r2SCAN+rVV10 gives C20H22N2NiO10S2 (space group P-1) a site moments (N) of 0.04 μB and a site moments (Ni) of 1.66 μB.
r²SCAN predicts that EuPdPt (space group Imma, No. 74) has a site moments (Eu) of 6.84 μB, a site moments (Pd) of -0.05 μB and a site moments (Pt) of -0.07 μB.
r2SCAN+U+rVV10 gives Ag₃VCl₇ (space group Cm, No. 8) a site moments (V) of 1.16 μB.
r²SCAN predicts that WNi₄Pd (space group F-43m, No. 216) has a site moments (Ni) of 0.24 μB.
r²SCAN predicts that CrPaS₄ (space group C2/c, No. 15) has a site moments (Cr) of 2.68 μB and a site moments (Pa) of 0.09 μB.
r²SCAN predicts that CeGdNi₂As₂ (space group P-3m1, No. 164) has a site moments (Ce) of 0.87 μB, a site moments (Gd) of 7.10 μB, a site moments (Ni) of -0.12 μB and a site moments (As) of -0.03 μB.
r²SCAN gives Bi₂CdRhO₆ (space group R3, No. 146) a site moments (Rh) of 0.36 μB.
r2SCAN+rVV10 predicts that Na5NpSe6 (space group C2/m) has a site moments (Np) of 2.13 μB.
r2SCAN+U gives Rb₂Pu₃ZrO₁₂ (space group R-3, No. 148) a site moments (Pu) of 1.92 μB.
r²SCAN predicts that NaCu₂F₈ (space group C2/m, No. 12) has a site moments (Cu) of 0.30 μB.
r²SCAN predicts that UOs₄P₁₂ (space group Im-3, No. 204) has a site moments (U) of 2.16 μB and a site moments (Os) of -0.03 μB.
r²SCAN gives Ba₄IrIn (space group C2/c, No. 15) a site moments (In) of -0.14 μB.
r²SCAN predicts that Ti₂AgC (space group R-3m, No. 166) has a site moments (Ti) of 0.12 μB and a site moments (Ag) of 0.07 μB.
r²SCAN predicts that Ni₂Ru₂Rh₇ (space group P-1, No. 2) has a site moments (Ni) of 0.59 μB.
r²SCAN gives PaVO4 (space group Cmmm) a site moments (Pa) of 0.05 μB and a site moments (V) of 1.49 μB.
r²SCAN gives Ba₆AuIn₂N (space group P2₁/c, No. 14) a site moments (In) of 0.36 μB.
r²SCAN gives MnPd₇Sb₂Te₂ (space group I4/mmm, No. 139) a site moments (Mn) of 4.21 μB.
r2SCAN+rVV10 predicts that Tl₃MnPu₂Te₆ (space group C2/m, No. 12) has a site moments (Mn) of 4.36 μB and a site moments (Pu) of 4.91 μB.